{"formula": "Cs2MnBr4", "sg": "I4/mmm, tetragonal", "xc": "LDA", "remark": "not the ground state", "unit cell volume [Å³]": 463.5, "number of atoms in the cell": 14, "volume per atom [Å³]": 33.10}
{"formula": "Sc2As", "sg": "P4/nmm, tetragonal", "xc": "HSE", "unit cell volume (6 atoms) [Å³]": 118.6, "volume per atom [Å³]": 19.77}
{"formula": "NiRhCuAl", "sg": "F-43m", "xc": "GGA-PBE", "unit cell volume [Å³]": 203.1, "number of formula units Z": 4, "volume per atom [Å³]": 12.69}
{"formula": "Co2WSi2", "sg": "I4/mmm, tetragonal", "xc": "r²SCAN", "unit cell volume (Z = 2) [Å³]": 121.3}